Computed values

1. yttrium gallium telluride Y₅Ga₂Te [I4/mcm, no. 140]: r²SCAN Js 0.17 T, spin polarization of the density of states at the Fermi level 76 %
2. tantalum manganese silicide Ta₂MnSi₃ [P6₃/mmc, no. 194]: r²SCAN Js 0.15 T, spin polarization of the density of states at the Fermi level -14 %